compound, space group, functional, size of the spin polarisation at Fermi level [%], lead of parallel spins over the best other order [meV per magnetic atom]
Co5In11, No. 10, DFT (r2SCAN), 73, 14